Computed values

## La2MnAlO6 (P4/mmm)
DFT (LDA) results
cell volume V: 106.2 Å³
number of formula units Z: 1

## Au1 Hf2 (#139)
PET-OMAD-S (machine-learned potential) results
cell volume V: 119.1 Å³
number of atoms in the cell: 6

## Mg1 Te4 V2 (#12)
SOGGA results
cell volume V (Z = 2): 338.5 Å³
volume per atom: 24.18 Å³

## P1 Ti1 (#160)
DFT-HSE06 results
cell volume V (hexagonal axes, Z = 6): 182.1 Å³